Computed values

Q: What does DFT-r2SCAN give for CrB-type ScSi (Cmcm)?
A: The L* value is 71, the a* is 0.00, the colour coordinate b* is -4 and the CIELAB chroma C* is 4.

Task: estimate the r2SCAN+rVV10 result for Ir3AuBi8 (R-3, no. 148).
Answer: L* value 82, a* -1, colour coordinate b* 2 and CIELAB chroma C* 2

Task: estimate the DFT-r2SCAN result for Mg6Pt5Au (Cmmm, no. 65).
Answer: L* value 83, a* -1, colour coordinate b* 2 and CIELAB chroma C* 2

Q: What does DFT-r2SCAN give for La2Ni4InGe3 (P-4m2)?
A: The L* value is 74, the a* is 1, the colour coordinate b* is 8 and the CIELAB chroma C* is 8.

Task: estimate the DFT-r2SCAN result for Ta5Nb4In2 (C2/m, no. 12).
Answer: L* value 79, a* 0.00, colour coordinate b* 5 and CIELAB chroma C* 5

Task: estimate the DFT-r2SCAN result for AgZn4Ga4 (I4/mmm, no. 139).
Answer: L* value 94, a* 0.00, colour coordinate b* -1 and CIELAB chroma C* 1

Q: What does DFT-r2SCAN give for ordered Ba0.125Sr0.875NbO3 (Pm-3m, no. 221)?
A: The L* value is 65, the a* is 51, the colour coordinate b* is 67 and the CIELAB chroma C* is 85.

Task: estimate the DFT-r2SCAN result for Mn4Ir7Ge6 (Im-3m, no. 229).
Answer: L* value 76, a* -4, colour coordinate b* 0.00 and CIELAB chroma C* 4